Co2Si-type Ni<sub>2</sub>Ge
functional: r2SCAN
vibrational entropy (50 K): 7.5 J/(mol K)
vibrational entropy (100 K): 28.5 J/(mol K)
vibrational entropy (200 K): 66.9 J/(mol K)
vibrational entropy (298 K): 93.6 J/(mol K)
vibrational entropy (600 K): 144.0 J/(mol K)
vibrational entropy (1000 K): 181.8 J/(mol K)

CsVBr<sub>3</sub> (space group P6<sub>3</sub>/mmc)
functional: r²SCAN+U+rVV10
vibrational entropy (50 K): 45.0 J/(mol K)
vibrational entropy (100 K): 101.5 J/(mol K)
vibrational entropy (200 K): 176.5 J/(mol K)
vibrational entropy (298 K): 224.0 J/(mol K)
vibrational entropy (600 K): 309.5 J/(mol K)
vibrational entropy (1000 K): 373.0 J/(mol K)

defect stannite ZnGa<sub>2</sub>Se<sub>4</sub>
functional: r2SCAN
vibrational entropy (50 K): 30.8 J/(mol K)
vibrational entropy (100 K): 89.6 J/(mol K)
vibrational entropy (200 K): 184.1 J/(mol K)
vibrational entropy (298 K): 248.5 J/(mol K)
vibrational entropy (600 K): 366.8 J/(mol K)
vibrational entropy (1000 K): 455.0 J/(mol K)

double perovskite Ba<sub>2</sub>ScNbO<sub>6</sub>
functional: r2SCAN
vibrational entropy (50 K): 16 J/(mol K)
vibrational entropy (100 K): 62 J/(mol K)
vibrational entropy (200 K): 156 J/(mol K)
vibrational entropy (298 K): 231 J/(mol K)
vibrational entropy (600 K): 387 J/(mol K)
vibrational entropy (1000 K): 510 J/(mol K)

Sc<sub>2</sub>Si<sub>3</sub> (space group Fdd2)
functional: r2SCAN
vibrational entropy (50 K): 4.0 J/(mol K)
vibrational entropy (100 K): 25.0 J/(mol K)
vibrational entropy (200 K): 77.5 J/(mol K)
vibrational entropy (298 K): 119.0 J/(mol K)
vibrational entropy (600 K): 201.0 J/(mol K)
vibrational entropy (1000 K): 263.0 J/(mol K)

Sr<sub>5</sub>Bi<sub>2</sub>O<sub>2</sub> (space group P4/mmm)
functional: r²SCAN+rVV10
vibrational entropy (50 K): 57.6 J/(mol K)
vibrational entropy (100 K): 146.7 J/(mol K)
vibrational entropy (200 K): 272.7 J/(mol K)
vibrational entropy (298 K): 355.5 J/(mol K)
vibrational entropy (600 K): 507.6 J/(mol K)
vibrational entropy (1000 K): 621.0 J/(mol K)

KLuS<sub>2</sub> (space group R-3m)
functional: r2SCAN
vibrational entropy (50 K): 13.6 J/(mol K)
vibrational entropy (100 K): 44.0 J/(mol K)
vibrational entropy (200 K): 96.4 J/(mol K)
vibrational entropy (298 K): 132.4 J/(mol K)
vibrational entropy (600 K): 199.6 J/(mol K)
vibrational entropy (1000 K): 250.0 J/(mol K)

Ag3PSe4 (space group Pmn21)
functional: r2SCAN
vibrational entropy (50 K): 77.6 J/(mol K)
vibrational entropy (100 K): 161.6 J/(mol K)
vibrational entropy (200 K): 273.6 J/(mol K)
vibrational entropy (298 K): 347.2 J/(mol K)
vibrational entropy (600 K): 482.4 J/(mol K)
vibrational entropy (1000 K): 583.2 J/(mol K)

Er<sub>2</sub>OS<sub>2</sub> (space group P2<sub>1</sub>/c)
functional: r2SCAN
vibrational entropy (50 K): 14.0 J/(mol K)
vibrational entropy (100 K): 44.5 J/(mol K)
vibrational entropy (200 K): 100.5 J/(mol K)
vibrational entropy (298 K): 142.0 J/(mol K)
vibrational entropy (600 K): 223.5 J/(mol K)
vibrational entropy (1000 K): 285.5 J/(mol K)

MoPt2-type VPt<sub>2</sub> (space group Immm)
functional: r2SCAN
vibrational entropy (50 K): 9.9 J/(mol K)
vibrational entropy (100 K): 35.1 J/(mol K)
vibrational entropy (200 K): 76.5 J/(mol K)
vibrational entropy (298 K): 104.4 J/(mol K)
vibrational entropy (600 K): 155.1 J/(mol K)
vibrational entropy (1000 K): 193.2 J/(mol K)

CoSi<sub>3</sub>P<sub>3</sub> (space group P2<sub>1</sub>)
functional: r2SCAN
vibrational entropy (50 K): 2.8 J/(mol K)
vibrational entropy (100 K): 21.0 J/(mol K)
vibrational entropy (200 K): 76.3 J/(mol K)
vibrational entropy (298 K): 126.7 J/(mol K)
vibrational entropy (600 K): 235.2 J/(mol K)
vibrational entropy (1000 K): 321.3 J/(mol K)

MgSeO<sub>4</sub> (space group Cmce)
functional: r2SCAN
vibrational entropy (50 K): 6.6 J/(mol K)
vibrational entropy (100 K): 27.6 J/(mol K)
vibrational entropy (200 K): 74.4 J/(mol K)
vibrational entropy (298 K): 113.4 J/(mol K)
vibrational entropy (600 K): 199.2 J/(mol K)
vibrational entropy (1000 K): 270.6 J/(mol K)

Na2MnP2O7 (space group P-1)
functional: r²SCAN+U
vibrational entropy (50 K): 23 J/(mol K)
vibrational entropy (100 K): 72 J/(mol K)
vibrational entropy (200 K): 168 J/(mol K)
vibrational entropy (298 K): 244 J/(mol K)
vibrational entropy (600 K): 410 J/(mol K)
vibrational entropy (1000 K): 551 J/(mol K)

SrBiCuSe<sub>3</sub> (space group P2<sub>1</sub>/m)
functional: r²SCAN+rVV10
vibrational entropy (50 K): 42.6 J/(mol K)
vibrational entropy (100 K): 111.0 J/(mol K)
vibrational entropy (200 K): 202.8 J/(mol K)
vibrational entropy (298 K): 259.8 J/(mol K)
vibrational entropy (600 K): 363.0 J/(mol K)
vibrational entropy (1000 K): 439.2 J/(mol K)

Cs<sub>2</sub>AgVS<sub>4</sub> (space group Fddd)
functional: r²SCAN+rVV10
vibrational entropy (50 K): 65.6 J/(mol K)
vibrational entropy (100 K): 138.4 J/(mol K)
vibrational entropy (200 K): 241.6 J/(mol K)
vibrational entropy (298 K): 311.2 J/(mol K)
vibrational entropy (600 K): 444.0 J/(mol K)
vibrational entropy (1000 K): 544.0 J/(mol K)

Sr2Hf3S8 (space group C2/m)
functional: r²SCAN+rVV10
vibrational entropy (50 K): 51 J/(mol K)
vibrational entropy (100 K): 143 J/(mol K)
vibrational entropy (200 K): 303 J/(mol K)
vibrational entropy (298 K): 416 J/(mol K)
vibrational entropy (600 K): 632 J/(mol K)
vibrational entropy (1000 K): 796 J/(mol K)